DFT results

We ran r²SCAN on FeZn3 (space group Pm-3m) and found that its wavelength (dip in reflectance) is 720 nm and its reflectance (dip in reflectance) is 43 %.

When BaU2S5 (space group P21/c) is calculated with HSE06, the calculated band gap is 1.82 eV.

When Nb₆W₅Fe (space group Immm) is calculated with r²SCAN, the mean Bader basin volume (Nb) is 14.4 Å³, the mean Bader basin volume (W) is 19.4 Å³ and the mean Bader basin volume (Fe) is 14.8 Å³.

We ran r²SCAN with HSE06's shift on amorphous Hf60Nb26Zr8Ge6 oxide (remark: a learned potential made the glass) and found that its calculated Tauc gap is 4.411 eV and its refractive index at 633 nm is 2.098.

We ran r²SCAN+rVV10 with HSE06 band edges on a Ba vacancy (VBa) in BaGa₂As₂ (space group P2₁/c) (in the growth regime where the defect forms most readily) (remark: further charges may be stable) and found that its formation energy with Fermi level at valence band top (charge -2) is 2.87 eV.

We ran r²SCAN on MoMnGe (space group Pnma) and found that its shear modulus is 75 GPa and its Young's modulus is 194 GPa.

When interstitial Cr (Crᵢ) in galena (PbS) is calculated with r²SCAN+rVV10 with HSE06 band edges (remark: further charges may be stable), the transition level above valence band (+3/+2) is 0.03 eV, the transition level below conduction band (+3/+2) is 0.77 eV, the transition level above valence band (+2/+1) is 0.32 eV and the transition level below conduction band (+2/+1) is 0.48 eV.

We ran r²SCAN+U+rVV10 on CrBr₂·2H₂O (space group C2/m) and found that its electron density of states mass is 0.80 m_e, its effective density of conduction states at 300 K is 1.8e+19 per cm³, its distance to the next conduction band of its spin is 3.35 eV, its distance to the conduction bottom of the other spin is 1.62 eV, its hole mass is 2.3 m_e and its hole density of states mass is 2.8 m_e.

We ran r²SCAN+SOC on hole carriers in CaCl₂·2H₂O (space group Pbcn) and found that its highest power factor over relaxation time (300 K) is 26 ×10¹⁰ W/(m K² s), its highest power factor over relaxation time (600 K) is 30 ×10¹⁰ W/(m K² s) and its highest power factor over relaxation time (900 K) is 26 ×10¹⁰ W/(m K² s).

We ran r²SCAN+rVV10 on beta-TeI (space group C2/m) (at 300 K) and found that its frequency below which heat is carried in 100 nm grains (50%) is 37 cm-1 and its frequency below which heat is carried in 100 nm grains (90%) is 128 cm-1.

We ran r²SCAN with HSE06 band edges on a Se vacancy (VSe) in MgSc₂Se₄ spinel (in the growth regime where the defect forms most readily) (remark: further charges may be stable) and found that its formation energy with Fermi level at valence band top (charge +2) is -1.41 eV and its formation energy with Fermi level at valence band top (charge 0) is 2.27 eV.

When a neutral Cs-on-Rb antisite defect (CsRb) (site 2 of 2) in CsRb₄F₅ (space group C2/m) (30-atom host supercell, chemical potentials taken from the elemental phases) is calculated with SevenNet-l3i5+D3(BJ) (machine-learned potential), the formation energy is 0.11 eV.